Simulation summary

1. stannite-type Cu₂HgGeTe₄, (001) facet, terminated by half a layer of Cu, with 2 Te beneath: r2SCAN+rVV10 surface energy per unit area 0.5 J m⁻²
2. SrH2SnO2BrCl (space group Cm): DFT-r2SCAN density ρ 4.021 g/cc, mean nearest-neighbor separation 1.736 Å, lattice parameter along the a axis 11.46 Å, lattice parameter b 3.991 Å, length of lattice vector c 7.177 Å, ∠(a, c) of the conventional cell 116.5 deg
3. Sr₃PaV₂O₉ (space group P1, no. 1): r2SCAN+U E_hull 25 meV per atom, density ρ 6.22 g/cc, E_form (SOC) -3.222 eV per atom
4. Y₃NTe₃ (space group P2₁/c, no. 14): r2SCAN+rVV10 hole effective mass m_h* at 13° to the [101] axis 0.24 m_0, hole effective mass m_h* at 9° to the [10−1] axis 0.79 m_0, hole effective mass along [010] 1.1 m_0
5. Na₂LiAlAs₂ (space group Cmce, no. 64): r2SCAN + spin-orbit coupling r2SCAN gap with SOC 1.89 eV
6. ScVC₂ (space group P6₃/mmc, no. 194): DFT-r2SCAN density ρ 4.70 g/cc, formation energy with respect to competing phases -26 meV per atom, cohesive energy 6.62 eV per atom, DOS at E_F 0.32 per eV per atom
7. diamond cubic Si (space group Fd-3m): DFT-r2SCAN shear modulus (VRH average) 69.36 GPa, isotropic Young's modulus in the Voigt–Reuss–Hill (VRH) scheme 168.2 GPa, C11 168.8 GPa, C12 61.84 GPa, C44 82.51 GPa [experiment: shear modulus = 66.6 GPa (isotropic aggregate from single-crystal elastic constants), Young's modulus = 160 GPa (300 K, nominal value), C11 = 167 GPa, C12 = 63 GPa (single crystal), C44 = 79.5 GPa (cubic, single crystal, 298 K, picosecond acoustics)]
8. TlLaHgTe₃ (space group Cmcm, no. 63): r2SCAN+rVV10 electric field gradient (EFG) V_zz at thallium nuclei -4.96 ×10²¹ V/m², electric field gradient (EFG) V_zz at lanthanum nuclei 4.82 ×10²¹ V/m², EFG asymmetry parameter η at the La site 0.36, magnitude of C_Q(La) 24.0 MHz, max. NQR freq. (La) 5.07 MHz
9. BaV₂As₂O₁₁ (space group R-3m, no. 166), same cell size and shape as BaTa₂As₂O₁₁: DFT-HSE06 lowest zone-center optical phonon frequency (negative if imaginary) -683.6 1/cm
10. SrFe2P2 (space group I4/mmm), (103) surface, ending in Fe over P: DFT-r2SCAN outward displacement of the outermost Fe atoms relative to the slab centre -0.20 Å
11. PtGeSe (space group Pca21), (021) surface, ending in Se over Pt, half a plane of Ge, Se, Pt, 2 Ge and Se, from the bulk band edges: DFT-HSE06 surface electron affinity 4.7 eV
12. Cd₂OS (space group Cm, no. 8), holes: r2SCAN + spin-orbit coupling (remark: The undoped crystal's own electrons and holes change the coefficient by 10 μV/K or more up to 10¹⁸ per cm³ at 600 K and up to 10¹⁹ at 900 K, and the second set's often at heavier doping and lower temperature too. Those values, of which some even have their sign reversed, hang on the gap, and on giving electrons and holes the same relaxation time. r2SCAN usually makes a gap too narrow. HSE06 gives these bands a gap of 1.19 eV) (PF/τ)_max (300 K) 13 ×10¹⁰ W/(m K² s), (PF/τ)_max (600 K) 25 ×10¹⁰ W/(m K² s), (PF/τ)_max (900 K) 35 ×10¹⁰ W/(m K² s)